Simulation summary

FePt2Au (P4/mmm) by DFT (r2SCAN) => N(E_F) including spin-orbit coupling 0.47 per eV per atom
Y5ZrN6 (C2/m), (131) surface, outermost layer N, subsurface Y5ZrN4 by DFT (r2SCAN) => average surface stress (f_xx + f_yy)/2 (positive in tension) 2.5 N/m
monoclinic Lu2O3 (C2/m) by DFT (r2SCAN) => second-order elastic constant C44 44.7 GPa, second-order elastic constant C55 86.9 GPa, second-order elastic constant C66 108 GPa, second-order elastic constant C15 13.7 GPa, second-order elastic constant C25 18.3 GPa, second-order elastic constant C35 -7.9 GPa
LiInGa4Se8 (P-42m) by PET-OMAD-S (machine-learned potential) => c44 16.72 GPa, isotropic Poisson ratio (VRH) 0.275, longitudinal sound speed in the polycrystalline material 3.343 km/s, S-wave velocity of the polycrystalline material 1.863 km/s, θ_D from elastic constants 212.4 K
CrIr7 (Fm-3m) by DFT (PBEsol) => average DOS within approximately ±0.4 eV of the Fermi level 0.871 states/eV per atom, DOS spin polarization near E_F 11.91 %, largest atomic spin magnetic moment 1.810 μB
BaSb2B2O7 (R32) by DFT (r2SCAN) => calculated bandgap 3.0 eV
Mg3(BO3)F3 (P63/m) by hybrid DFT (HSE06) => calculated E_g (direct) 7.61 eV
CuAl5 (P-62m) by DFT (r2SCAN) => volume per atom 15 A^3/atom
Pm-3m YPt3(110) on Pbcn CaB2O4(001) by r²SCAN+rVV10 (remark: this method failed a lab check: work of separation) => work of separation (WoS) 0.995 J m⁻²
majindeite (Mg2Mo3O8), H interstitial, in the growth that favours it most by r²SCAN with HSE06 band edges (remark: further charges may be stable) => E_form (E_F at midgap) 0.06 eV
Cu3VTe2S2 (Cmm2), holes by r²SCAN + SOC (remark: The undoped crystal's own electrons and holes change the coefficient by 10 μV/K or more up to 10¹⁸ per cm³ at 600 K and up to 10¹⁹ at 900 K, and the second set's often at heavier doping and lower temperature too. Those values hang on the gap, and on giving electrons and holes the same relaxation time. r2SCAN usually makes a gap too narrow) => Seebeck coefficient α for a doping density of 1e+18/cm³ at 900 K 320 uV/K, Seebeck coefficient α for a doping density of 1e+19/cm³ at 900 K 367 uV/K, Seebeck coefficient α for a doping density of 1e+20/cm³ at 900 K 241 uV/K, Seebeck coefficient α for a doping density of 1e+21/cm³ at 900 K 117 uV/K
CuPt2TiO7 (P2/m) by r²SCAN+U => volume per atom 11 A^3/atom
TaNb2W2 (Cmcm) by DFT (r2SCAN) => reflectance (λ = 450 nm) 53 %, reflectance (λ = 550 nm) 55 %, reflectance (λ = 633 nm) 58 %, reflectance (λ = 650 nm) 59 %
As2O3 (P31c), at 7.5 GPa by DFT (LDA) => calculated minimum direct energy gap 2.415 eV; vs experimental value: As2O3 (monoclinic, P21/c) at ambient pressure: band gap = 4.0 eV
Zn3FeTa2N6 (P21) by DFT (r2SCAN) => bulk elastic modulus 154 GPa
ZnNiO2 (R-3m), (10-14) surface, ending in ZnNiO2 over ZnNiO2 by r²SCAN+U => lowest empty surface level below the bottom of the conduction band 0.19 eV, average surface stress (f_xx + f_yy)/2 (positive in tension) 3.9 N/m